Simulation summary

Within r2SCAN+rVV10 with HSE06 band edges, Te on the Se site in orthorhombic AlAgTeSe (I212121) (in the growth environment that most promotes this defect) is found to have a formation energy in the +1 charge state with the Fermi level at the valence band maximum of 0.06 eV and a formation energy in the 0 charge state with the Fermi level at the valence band maximum of -0.05 eV. Cu on the Zn site in stannite ZnCu2SiTe4 (I-42m) (in the growth environment that most promotes this defect) was studied in r2SCAN+rVV10 with HSE06 band edges, where its formation energy in the 0 charge state with the Fermi level at the valence band maximum equals 0.29 eV and its formation energy in the -1 charge state with the Fermi level at the valence band maximum equals 0.33 eV. A Li interstitial in B-type Dy2O3 (in the growth environment that most promotes this defect) was studied in r2SCAN with HSE06 band edges (remark: further charges may be stable), where its formation energy in the +1 charge state with the Fermi level at the valence band maximum equals -3.27 eV. A native S interstitial in rhombohedral Cd4SeS3 (R3m) (in the growth environment that most promotes this defect) was studied in r2SCAN+rVV10 with HSE06 band edges, where its formation energy in the +2 charge state with the Fermi level at the valence band maximum equals 1.36 eV, its formation energy in the +1 charge state with the Fermi level at the valence band maximum equals 1.31 eV and its formation energy in the 0 charge state with the Fermi level at the valence band maximum equals 1.56 eV. Within r2SCAN with HSE06 band edges, a H interstitial in orthorhombic SnBa2 (Pnma) (in the growth environment that most promotes this defect) (remark: further charges may be stable) is found to have a formation energy in the +1 charge state with the Fermi level at the valence band maximum of 0.70 eV and a formation energy in the -1 charge state with the Fermi level at the valence band maximum of 0.78 eV. Within r2SCAN with HSE06 band edges, a vacancy on the Na sublattice in orthorhombic NaKS (Pnma) (in the growth environment that most promotes this defect) (remark: further charges may be stable) is found to have a formation energy in the 0 charge state with the Fermi level at the valence band maximum of 0.93 eV and a formation energy in the -1 charge state with the Fermi level at the valence band maximum of 1.94 eV. A vacancy on the S sublattice in K2NiF4-type ZrBa2S4 (4e position (0, 0, 0.16), grown under conditions most conducive to this defect) was studied in r2SCAN+rVV10 with HSE06 band edges (remark: further charges may be stable; The perfect crystal gains by a distortion that a defect or a carrier set off in another calculation, so it is probably unstable at 0 K, and these numbers are for the undistorted form), where its formation energy in the +2 charge state with the Fermi level at the valence band maximum equals -2.75 eV, its formation energy in the +1 charge state with the Fermi level at the valence band maximum equals -1.41 eV and its formation energy in the 0 charge state with the Fermi level at the valence band maximum equals -0.06 eV. Within r2SCAN+rVV10 with HSE06 band edges, a substitutional N impurity at the Se site in tetragonal Mg2TeSe (I-42d) (in the growth environment that most promotes this defect) (remark: further charges may be stable) is found to have a formation energy in the 0 charge state with the Fermi level at the valence band maximum of 2.03 eV and a formation energy in the -1 charge state with the Fermi level at the valence band maximum of 2.82 eV. Within r2SCAN with HSE06 band edges, a substitutional Cl impurity at the O site in monoclinic MoTmO4F (C2/m) (most favourable growth environment for this defect, position 4i, (x, y, z) = (0.26, 0, 0.45)) (remark: further charges may be stable) is found to have a formation energy in the +1 charge state with the Fermi level at the valence band maximum of -1.54 eV and a formation energy in the 0 charge state with the Fermi level at the valence band maximum of 2.07 eV. A H interstitial in β-TeO3 (reservoirs: phases into which the host would decompose) was studied in r2SCAN with HSE06 band edges, where its formation energy in the +1 charge state with the Fermi level at the valence band maximum equals -1.84 eV and its formation energy in the 0 charge state with the Fermi level at the valence band maximum equals 1.04 eV. Within r2SCAN+rVV10 with HSE06 band edges, a substitutional F impurity at the Te site in orthorhombic AlYSr2Te5 (Cmc21) (4a site, fractional coordinates 0, 0.5, 0.42, growth limit where the defect forms most readily) (remark: further charges may be stable) is found to have a formation energy in the +1 charge state with the Fermi level at the valence band maximum of 0.04 eV and a formation energy in the -1 charge state with the Fermi level at the valence band maximum of 3.35 eV. Within r2SCAN with HSE06 band edges, a vacancy on the B sublattice in β-Li3BN2 (in the growth environment that most promotes this defect) (remark: further charges may be stable) is found to have a formation energy in the +3 charge state with the Fermi level at the valence band maximum of -2.10 eV, a formation energy in the +2 charge state with the Fermi level at the valence band maximum of -1.76 eV, a formation energy in the +1 charge state with the Fermi level at the valence band maximum of -0.43 eV, a formation energy in the 0 charge state with the Fermi level at the valence band maximum of 2.20 eV and a formation energy in the -1 charge state with the Fermi level at the valence band maximum of 5.12 eV. Within r2SCAN with HSE06 band edges, Pb on the Zr site in orthorhombic perovskite ZrPbO3 (Pbam) (in the growth environment that most promotes this defect) is found to have a formation energy in the -1 charge state with the Fermi level at the valence band maximum of 3.12 eV, a formation energy in the -2 charge state with the Fermi level at the valence band maximum of 4.75 eV, a formation energy in the -3 charge state with the Fermi level at the valence band maximum of 8.71 eV and a formation energy in the -4 charge state with the Fermi level at the valence band maximum of 12.55 eV. Within r2SCAN+rVV10 with HSE06 band edges, Li on Cd's site in Ag2CdSnS4 (I-42m) (in the growth that favours it most) is found to have a formation energy in the 0 charge state with the Fermi level at the valence band maximum of 0.90 eV and a formation energy in the -1 charge state with the Fermi level at the valence band maximum of 0.99 eV. A vacancy on the Zr sublattice in triclinic ZrHf7O16 (P-1) (in the growth environment that most promotes this defect) was studied in r2SCAN with HSE06 band edges (remark: further charges may be stable), where its formation energy in the +1 charge state with the Fermi level at the valence band maximum equals 5.80 eV, its formation energy in the 0 charge state with the Fermi level at the valence band maximum equals 6.43 eV, its formation energy in the -1 charge state with the Fermi level at the valence band maximum equals 8.26 eV, its formation energy in the -2 charge state with the Fermi level at the valence band maximum equals 10.28 eV, its formation energy in the -3 charge state with the Fermi level at the valence band maximum equals 11.72 eV and its formation energy in the -4 charge state with the Fermi level at the valence band maximum equals 13.72 eV. A substitutional N impurity at the Te site in monoclinic Al2Ag2Te3S (C2) (2a site, fractional coordinates 0, 0.7, 0, growth limit where the defect forms most readily) was studied in r2SCAN+rVV10 with HSE06 band edges, where its formation energy in the 0 charge state with the Fermi level at the valence band maximum equals 3.46 eV and its formation energy in the -1 charge state with the Fermi level at the valence band maximum equals 3.53 eV. Within r2SCAN with HSE06 band edges, a native Zn interstitial in orthorhombic ZnSrO2 (Pnma) (in the growth environment that most promotes this defect) is found to have a formation energy in the +2 charge state with the Fermi level at the valence band maximum of -2.02 eV, a formation energy in the 0 charge state with the Fermi level at the valence band maximum of 3.91 eV, a formation energy in the -1 charge state with the Fermi level at the valence band maximum of 7.80 eV and a formation energy in the -2 charge state with the Fermi level at the valence band maximum of 11.76 eV. Within r2SCAN with HSE06 band edges, interstitial Ti in TiSn9O20 (C2/m) (in the growth that favours it most) (remark: further charges may be stable) is found to have a formation energy in the +4 charge state with the Fermi level at the valence band maximum of -6.97 eV and a formation energy in the +3 charge state with the Fermi level at the valence band maximum of -4.61 eV. Within r2SCAN+rVV10 with HSE06 band edges, a native Se interstitial in 2H-MoSe2 (P63/mmc) (in the growth environment that most promotes this defect) (remark: further charges may be stable) is found to have a formation energy in the 0 charge state with the Fermi level at the valence band maximum of 3.63 eV, a formation energy in the -1 charge state with the Fermi level at the valence band maximum of 5.09 eV and a formation energy in the -2 charge state with the Fermi level at the valence band maximum of 6.23 eV. Li on Mg's site in MgTeO4 (P2/c) (in equilibrium with the phases into which the crystal would decompose) was studied in r2SCAN with HSE06 band edges (remark: further charges may be stable), where its formation energy in the 0 charge state with the Fermi level at the valence band maximum equals 2.05 eV and its formation energy in the -1 charge state with the Fermi level at the valence band maximum equals 3.40 eV. Within r2SCAN+rVV10 with HSE06 band edges, a substitutional Nd impurity at the Zn site in trigonal ZnMgSe2 (P3m1) (in the growth environment that most promotes this defect) is found to have a formation energy in the +1 charge state with the Fermi level at the valence band maximum of -0.59 eV, a formation energy in the 0 charge state with the Fermi level at the valence band maximum of 2.15 eV and a formation energy in the -1 charge state with the Fermi level at the valence band maximum of 5.36 eV. Within r2SCAN+rVV10 with HSE06 band edges, a substitutional Dy impurity at the Cd site in hexagonal CdS (P63mc) (2b site (1/3, 2/3, 0.17), under the growth conditions most favorable for the defect) is found to have a formation energy in the +1 charge state with the Fermi level at the valence band maximum of -0.79 eV and a formation energy in the 0 charge state with the Fermi level at the valence band maximum of 1.35 eV. A vacancy on the Pd sublattice in half-Heusler BiPdHo (in the growth environment that most promotes this defect) was studied in r2SCAN with HSE06 band edges, where its formation energy in the 0 charge state with the Fermi level at the valence band maximum equals 0.48 eV. Ge vacancy in BaGe2 (Pnma) (site 4c at 0.42 0.25 0.59, in the growth that favours it most) was studied in r2SCAN with HSE06 band edges, where its formation energy in the +2 charge state with the Fermi level at the valence band maximum equals 0.28 eV, its formation energy in the +1 charge state with the Fermi level at the valence band maximum equals 0.34 eV, its formation energy in the 0 charge state with the Fermi level at the valence band maximum equals 0.70 eV, its formation energy in the -1 charge state with the Fermi level at the valence band maximum equals 1.71 eV and its formation energy in the -2 charge state with the Fermi level at the valence band maximum equals 2.82 eV. A H interstitial in lisiguangite (PtCuBiS3) (in the growth environment that most promotes this defect) was studied in r2SCAN with HSE06 band edges, where its formation energy in the +1 charge state with the Fermi level at the valence band maximum equals 0.54 eV and its formation energy in the -1 charge state with the Fermi level at the valence band maximum equals 2.68 eV. A substitutional Pr impurity at the Sr site in double perovskite MoMgSr2O6 (I4/m) (in the growth environment that most promotes this defect) was studied in r2SCAN with HSE06 band edges (remark: further charges may be stable; Its formation energy is below zero at every Fermi level, so either the crystal takes up this defect in bulk, or a competing phase that would limit it isn't listed), where its formation energy in the +1 charge state with the Fermi level at the valence band maximum equals -3.12 eV and its formation energy in the 0 charge state with the Fermi level at the valence band maximum equals -0.19 eV. Within r2SCAN with HSE06 band edges, a vacancy on the N sublattice in tetragonal Sr3BN3 (P4/mmm) (1c site at fractional coordinates (0.5, 0.5, 0), growth optimized for forming this defect) (remark: further charges may be stable) is found to have a formation energy in the +2 charge state with the Fermi level at the valence band maximum of -1.26 eV, a formation energy in the +1 charge state with the Fermi level at the valence band maximum of -0.35 eV and a formation energy in the 0 charge state with the Fermi level at the valence band maximum of 0.97 eV. Within r2SCAN+rVV10 with HSE06 band edges, a substitutional Li impurity at the Ca site in tetragonal Al2CaTe4 (P4/nbm) (in the growth environment that most promotes this defect) is found to have a formation energy in the 0 charge state with the Fermi level at the valence band maximum of 1.30 eV and a formation energy in the -1 charge state with the Fermi level at the valence band maximum of 1.34 eV. A substitutional Re impurity at the Mo site in alpha-MoTe2 (in the growth environment that most promotes this defect) was studied in r2SCAN+rVV10 with HSE06 band edges, where its formation energy in the +1 charge state with the Fermi level at the valence band maximum equals 0.18 eV, its formation energy in the 0 charge state with the Fermi level at the valence band maximum equals 1.07 eV and its formation energy in the -1 charge state with the Fermi level at the valence band maximum equals 2.23 eV. A substitutional Mn impurity at the Cu site in orthorhombic Cu3AsS4 (Pmn21) (4b position, fractional coordinates 0.25, 0.33, 0.5, optimal growth conditions for forming the defect) was studied in r2SCAN with HSE06 band edges (remark: further charges may be stable), where its formation energy in the 0 charge state with the Fermi level at the valence band maximum equals 2.80 eV. Li on Hg's site in HgZn2Te3 (Cc) (in the growth that favours it most) was studied in r2SCAN+rVV10 with HSE06 band edges, where its formation energy in the 0 charge state with the Fermi level at the valence band maximum equals 0.73 eV and its formation energy in the -1 charge state with the Fermi level at the valence band maximum equals 0.76 eV. Within r2SCAN with HSE06 band edges, a substitutional Sr impurity at the Ag site in 3R-RhAgO2 (in the growth environment that most promotes this defect) (remark: further charges may be stable) is found to have a formation energy in the +1 charge state with the Fermi level at the valence band maximum of 2.02 eV and a formation energy in the 0 charge state with the Fermi level at the valence band maximum of 4.08 eV.